Computed values

1. rock-salt HfC: vdW-DF-cx conventional cell volume 98.72 Å³, number of atoms in the cell 8
2. Pt2CuAl3 (P4/mmm): r2SCAN meta-GGA conventional cell volume 83.76 Å³, number of formula units Z 1
3. CoCl<sub>2</sub> (P2<sub>1</sub>/c, No. 14): DFT (PBE) conventional cell volume 222.8 Å³, number of atoms in the cell 12
4. Sn2SiO4 (R-3): r2SCAN+rVV10 conventional cell volume (hexagonal axes, Z = 18) 2134 Å³